DFT results

When Bi2PS in R-3m is calculated with optB88-vdW, the calculated Eg is 0.0 eV.